Calculated properties

| Compound | Symmetry | Functional | Result |
|---|---|---|---|
| cubic CdS (110) on cubic Ge (110) | - | r²SCAN+rVV10 | work of separation per unit interface area 1.61 J/m2; d_min across the interface 2.35 Å; interface dipole 0.02 eV |
| Mg2Zr2Ir3 | R-3m, #166 | r²SCAN | free-carrier plasma energy without interband screening 4.02 eV; minimum Drude plasma frequency over polarization directions 3.40 eV; lowest plasmon energy 14.18 eV; −ε1/ε2 at 633 nm 0.11; total solar absorptance of an opaque surface 44 %; fraction of daylight transmitted by a 10-nm-thick film 32 % |